Simulation summary

- Fe-Be compound FeBe$_2$ (Fd$\bar{3}$m): DFT-PBE density 4.80 g/cm³, energy above competing phases 9 meV/atom, cohesive energy 4.39 eV/atom, states at Fermi level 0.47 per eV per atom [expt.: FeBe2 (P63/mmc): density 4.632 g/cm³ (X-ray density)]
- NbPS (Immm): DFT-HSE06 density 5.39 g/cm³, energy above competing phases 57 meV/atom [expt.: density 5.29 g/cm³ (powder)]
- Pt$_2$TeS (Fmmm): DFT-PBEsol (remark: doubtful) density 10.41 g/cm³, lattice constant a 7.243 Å, lattice constant c 13.12 Å, mean distance from S to its 4 nearest neighbours 2.393 Å, mean distance from Te to its 4 nearest neighbours 2.528 Å
- EuAgSb (P63/mmc): DFT-r2SCAN density 7.80 g/cm³, energy above competing phases -68 meV/atom, cohesive energy 3.39 eV/atom, states at Fermi level 0.13 per eV per atom
- Ti2CuAl5 (P4/mmm): DFT-r2SCAN density 4.09 g/cm³, energy above competing phases -24 meV/atom, cohesive energy 4.35 eV/atom, states at Fermi level 0.30 per eV per atom
- LiCo(PO$_4$)F (P$\bar{1}$): DFT-r2SCAN density 3.87 g/cm³, energy above competing phases 2 meV/atom, cohesive energy 4.94 eV/atom
- iridium platinum boride Ir$_6$PtB$_3$ (R3m): DFT-PBEsol density 19.08 g/cm³
- Li-Mg-Ir compound LiMg$_2$Ir$_3$ (P$\bar{6}$2m): DFT-r2SCAN density 12.21 g/cm³, cohesive energy 4.67 eV/atom, states at Fermi level 0.63 per eV per atom
- MnVOF5 (P1): r2SCAN+U density 3.68 g/cm³
- potassium sodium chloride KNa$_4$Cl$_5$ (P6$_3$/mmc): r2SCAN+rVV10 density 2.21 g/cm³, energy above competing phases 14 meV/atom, cohesive energy 3.36 eV/atom
- KMnO2 (C2/m): r2SCAN+rVV10 density 4.09 g/cm³, energy above competing phases 18 meV/atom, cohesive energy 4.54 eV/atom
- Na$_2$BeF$_4$ (sodium tetrafluoroberyllate) (Fddd): DFT-PBE density 2.47 g/cm³, energy above competing phases 9 meV/atom, cohesive energy 4.51 eV/atom [expt.: Na2BeF4 (Pnma): density 2.47 g/cm³]
- copper palladium fluoride CuPdF$_6$ (R$\bar{3}$): DFT-r2SCAN density 4.95 g/cm³, energy above competing phases -35 meV/atom, cohesive energy 3.27 eV/atom
- TbNi2B6 (Cmmm): DFT-PBEsol density 7.04 g/cm³, states at Fermi level 0.22 per eV per atom
- Zr$_6$GeSb$_2$ (P$\bar{6}$2m): DFT-PBE density 7.24 g/cm³, energy above competing phases -27 meV/atom, cohesive energy 5.85 eV/atom, states at Fermi level 0.35 per eV per atom
- Fe(CN)$_2$ (P4$_2$/mnm): r2SCAN+rVV10 density 3.10 g/cm³, energy above competing phases 462 meV/atom, cohesive energy 5.60 eV/atom [expt.: Fe(CN)2 (amorphous): density 1.601 g/cm³ (298 K)]